Formula & Functional & Remark & E$_{c}$ − E$_{F}$ at the interface [eV] & E$_{F}$ − E$_{v}$ at the interface [eV] \\
\hline
Cu (111)–monolayer GaTe interface & r²SCAN+rVV10 with HSE06 band edges & this method failed a lab check: a barrier's change between two contacts, against spectra & 0.506 & 1.616 \\